Co5 Fe1 Mn2 (I4/mmm, tetragonal) | MACE-MPA-0 (machine-learned potential) | conventional cell volume (Z = 2) 185.3 Å³
nickel selenide (P4$_2$/mmc, tetragonal) | r²SCAN+rVV10 | conventional cell volume (Z = 2) 73.26 Å³